compound  space group  theory  result
LaPtCuSn2  I-4m2  DFT (r2SCAN)  plasma frequency 5.17 eV; rms Fermi velocity 7.86 ×10⁵ m/s; resistivity times mean free path 15.0 ×10⁻¹⁶ Ω m²; lowest plasma frequency 4.80 eV; highest plasma frequency 5.83 eV; resistivity times mean free path along best axis 11.9 ×10⁻¹⁶ Ω m²
Hf5Sn3N  P6_3/mcm  DFT (r2SCAN)  plasma frequency 2.60 eV; rms Fermi velocity 3.50 ×10⁵ m/s; resistivity times mean free path 27.2 ×10⁻¹⁶ Ω m²; lowest plasma frequency 2.18 eV; highest plasma frequency 3.28 eV; resistivity times mean free path along best axis 18.2 ×10⁻¹⁶ Ω m²
La3YRu8P8  P4/mmm  DFT (r2SCAN)  plasma frequency 3.74 eV; rms Fermi velocity 4.45 ×10⁵ m/s; resistivity times mean free path 17.3 ×10⁻¹⁶ Ω m²; lowest plasma frequency 3.66 eV; highest plasma frequency 3.90 eV; resistivity times mean free path along best axis 15.5 ×10⁻¹⁶ Ω m²
ZnMn4Se8  F-43m  DFT (r2SCAN)  plasma frequency 2.20 eV; rms Fermi velocity 3.35 ×10⁵ m/s; resistivity times mean free path 37.8 ×10⁻¹⁶ Ω m²; spin polarisation of current 100 %
MoNi2Si3  Pmc2_1  DFT (r2SCAN)  plasma frequency 3.50 eV; rms Fermi velocity 5.48 ×10⁵ m/s; resistivity times mean free path 23.1 ×10⁻¹⁶ Ω m²; lowest plasma frequency 1.62 eV; highest plasma frequency 4.42 eV; resistivity times mean free path along best axis 15.6 ×10⁻¹⁶ Ω m²
EuAs2O6  P-31m  DFT (r2SCAN)  plasma frequency 0.87 eV; rms Fermi velocity 1.22 ×10⁵ m/s; resistivity times mean free path 176 ×10⁻¹⁶ Ω m²; lowest plasma frequency 0.74 eV; highest plasma frequency 0.93 eV; resistivity times mean free path along best axis 170 ×10⁻¹⁶ Ω m²
ScVPt6  P4/mmm  DFT (r2SCAN)  plasma frequency 3.65 eV; rms Fermi velocity 3.73 ×10⁵ m/s; resistivity times mean free path 15.3 ×10⁻¹⁶ Ω m²; lowest plasma frequency 2.56 eV; highest plasma frequency 4.09 eV; resistivity times mean free path along best axis 12.5 ×10⁻¹⁶ Ω m²
NbCuSi  Pnma  DFT (r2SCAN)  plasma frequency 2.02 eV; rms Fermi velocity 4.58 ×10⁵ m/s; resistivity times mean free path 57.5 ×10⁻¹⁶ Ω m²; lowest plasma frequency 1.84 eV; highest plasma frequency 2.19 eV; resistivity times mean free path along best axis 50.8 ×10⁻¹⁶ Ω m²
PdPt7Bi2P2  I4/mmm  DFT (r2SCAN)  plasma frequency 4.17 eV; rms Fermi velocity 4.74 ×10⁵ m/s; resistivity times mean free path 15.4 ×10⁻¹⁶ Ω m²; lowest plasma frequency 2.87 eV; highest plasma frequency 4.68 eV; resistivity times mean free path along best axis 12.8 ×10⁻¹⁶ Ω m²
MgTiNiIr  F-43m  DFT (r2SCAN)  plasma frequency 4.51 eV; rms Fermi velocity 4.17 ×10⁵ m/s; resistivity times mean free path 10.7 ×10⁻¹⁶ Ω m²; spin polarisation of current 21 %
YNi2Ga3  P6/mmm  DFT (r2SCAN)  plasma frequency 3.09 eV; rms Fermi velocity 3.13 ×10⁵ m/s; resistivity times mean free path 17.8 ×10⁻¹⁶ Ω m²; lowest plasma frequency 2.29 eV; highest plasma frequency 4.26 eV; resistivity times mean free path along best axis 10.1 ×10⁻¹⁶ Ω m²
Zr4CoNiAs2  Pm  DFT (r2SCAN)  plasma frequency 2.15 eV; rms Fermi velocity 2.51 ×10⁵ m/s; resistivity times mean free path 28.6 ×10⁻¹⁶ Ω m²; lowest plasma frequency 1.85 eV; highest plasma frequency 2.59 eV; resistivity times mean free path along best axis 21.1 ×10⁻¹⁶ Ω m²
BaBi2  C2/m  r2SCAN+rVV10  plasma frequency 3.30 eV; rms Fermi velocity 5.76 ×10⁵ m/s; resistivity times mean free path 29.3 ×10⁻¹⁶ Ω m²; lowest plasma frequency 1.47 eV; highest plasma frequency 4.01 eV; resistivity times mean free path along best axis 21.1 ×10⁻¹⁶ Ω m²
Y3Ag3Zn8  Immm  DFT (r2SCAN)  plasma frequency 3.81 eV; rms Fermi velocity 4.52 ×10⁵ m/s; resistivity times mean free path 17.3 ×10⁻¹⁶ Ω m²; lowest plasma frequency 3.08 eV; highest plasma frequency 4.62 eV; resistivity times mean free path along best axis 12.2 ×10⁻¹⁶ Ω m²
Ca2P  Fm-3m  r2SCAN+rVV10  plasma frequency 3.43 eV; rms Fermi velocity 5.64 ×10⁵ m/s; resistivity times mean free path 23.6 ×10⁻¹⁶ Ω m²
Y6Ru5Cu  Cmmm  DFT (r2SCAN)  plasma frequency 4.52 eV; rms Fermi velocity 5.48 ×10⁵ m/s; resistivity times mean free path 14.3 ×10⁻¹⁶ Ω m²; lowest plasma frequency 4.27 eV; highest plasma frequency 4.80 eV; resistivity times mean free path along best axis 12.8 ×10⁻¹⁶ Ω m²
Ta2PtS5  Cmcm  r2SCAN+rVV10  plasma frequency 0.57 eV; rms Fermi velocity 1.60 ×10⁵ m/s; resistivity times mean free path 271 ×10⁻¹⁶ Ω m²; lowest plasma frequency 0.14 eV; highest plasma frequency 0.89 eV; resistivity times mean free path along best axis 118 ×10⁻¹⁶ Ω m²
Ti2CrIr  P4/mmm  DFT (r2SCAN)  plasma frequency 4.24 eV; rms Fermi velocity 4.54 ×10⁵ m/s; resistivity times mean free path 13.4 ×10⁻¹⁶ Ω m²; lowest plasma frequency 4.20 eV; highest plasma frequency 4.32 eV; resistivity times mean free path along best axis 11.9 ×10⁻¹⁶ Ω m²
Ba2PdO4  I4/mmm  DFT (r2SCAN)  plasma frequency 3.08 eV; rms Fermi velocity 3.23 ×10⁵ m/s; resistivity times mean free path 22.2 ×10⁻¹⁶ Ω m²; lowest plasma frequency 0.50 eV; highest plasma frequency 3.75 eV; resistivity times mean free path along best axis 15.3 ×10⁻¹⁶ Ω m²
FeRh2Al8  Immm  DFT (r2SCAN)  plasma frequency 3.06 eV; rms Fermi velocity 5.53 ×10⁵ m/s; resistivity times mean free path 31.5 ×10⁻¹⁶ Ω m²; lowest plasma frequency 2.42 eV; highest plasma frequency 4.02 eV; resistivity times mean free path along best axis 19.9 ×10⁻¹⁶ Ω m²
Zr3VCo8  R3m  DFT (r2SCAN)  plasma frequency 2.71 eV; rms Fermi velocity 1.98 ×10⁵ m/s; resistivity times mean free path 14.8 ×10⁻¹⁶ Ω m²; lowest plasma frequency 2.71 eV; highest plasma frequency 2.72 eV; resistivity times mean free path along best axis 14.2 ×10⁻¹⁶ Ω m²
La2Ir3Al9  C2/c  DFT (r2SCAN)  plasma frequency 3.08 eV; rms Fermi velocity 4.33 ×10⁵ m/s; resistivity times mean free path 24.1 ×10⁻¹⁶ Ω m²; lowest plasma frequency 2.04 eV; highest plasma frequency 3.63 eV; resistivity times mean free path along best axis 18.1 ×10⁻¹⁶ Ω m²
V2MnNi9  P4/mmm  DFT (r2SCAN)  plasma frequency 2.15 eV; rms Fermi velocity 2.52 ×10⁵ m/s; resistivity times mean free path 34.0 ×10⁻¹⁶ Ω m²; lowest plasma frequency 1.77 eV; highest plasma frequency 2.31 eV; resistivity times mean free path along best axis 29.3 ×10⁻¹⁶ Ω m²
La2IrAuC  P4/mmm  DFT (r2SCAN)  plasma frequency 4.50 eV; rms Fermi velocity 6.46 ×10⁵ m/s; resistivity times mean free path 16.5 ×10⁻¹⁶ Ω m²; lowest plasma frequency 4.29 eV; highest plasma frequency 4.88 eV; resistivity times mean free path along best axis 14.5 ×10⁻¹⁶ Ω m²
TiNbZn  P4/nmm  DFT (r2SCAN)  plasma frequency 4.39 eV; rms Fermi velocity 4.15 ×10⁵ m/s; resistivity times mean free path 11.0 ×10⁻¹⁶ Ω m²; lowest plasma frequency 3.05 eV; highest plasma frequency 4.92 eV; resistivity times mean free path along best axis 8.87 ×10⁻¹⁶ Ω m²
ScFePd4Ga2  P4/mmm  DFT (r2SCAN)  plasma frequency 3.76 eV; rms Fermi velocity 3.85 ×10⁵ m/s; resistivity times mean free path 15.9 ×10⁻¹⁶ Ω m²; lowest plasma frequency 2.77 eV; highest plasma frequency 4.17 eV; resistivity times mean free path along best axis 13.1 ×10⁻¹⁶ Ω m²
FeRu3O6  Cmmm  r2SCAN+U  plasma frequency 3.09 eV; rms Fermi velocity 3.53 ×10⁵ m/s; resistivity times mean free path 21.3 ×10⁻¹⁶ Ω m²; lowest plasma frequency 2.31 eV; highest plasma frequency 4.15 eV; resistivity times mean free path along best axis 13.4 ×10⁻¹⁶ Ω m²
Li2Nb2OsIrGa2  P-4m2  DFT (r2SCAN)  plasma frequency 3.72 eV; rms Fermi velocity 3.61 ×10⁵ m/s; resistivity times mean free path 13.6 ×10⁻¹⁶ Ω m²; lowest plasma frequency 3.66 eV; highest plasma frequency 3.75 eV; resistivity times mean free path along best axis 13.4 ×10⁻¹⁶ Ω m²
Nb4WIr5  P4/mmm  DFT (r2SCAN)  plasma frequency 7.23 eV; rms Fermi velocity 6.47 ×10⁵ m/s; resistivity times mean free path 6.53 ×10⁻¹⁶ Ω m²; lowest plasma frequency 6.25 eV; highest plasma frequency 7.67 eV; resistivity times mean free path along best axis 5.63 ×10⁻¹⁶ Ω m²
ZrMoCr4  F-43m  DFT (r2SCAN)  plasma frequency 2.86 eV; rms Fermi velocity 2.29 ×10⁵ m/s; resistivity times mean free path 14.7 ×10⁻¹⁶ Ω m²
WCrB2  I-4m2  DFT (r2SCAN)  plasma frequency 2.34 eV; rms Fermi velocity 2.73 ×10⁵ m/s; resistivity times mean free path 26.5 ×10⁻¹⁶ Ω m²; lowest plasma frequency 2.02 eV; highest plasma frequency 2.49 eV; resistivity times mean free path along best axis 23.4 ×10⁻¹⁶ Ω m²
Co2NiP  I-4  DFT (r2SCAN)  plasma frequency 1.90 eV; rms Fermi velocity 1.79 ×10⁵ m/s; resistivity times mean free path 28.0 ×10⁻¹⁶ Ω m²; lowest plasma frequency 1.53 eV; highest plasma frequency 2.48 eV; resistivity times mean free path along best axis 17.4 ×10⁻¹⁶ Ω m²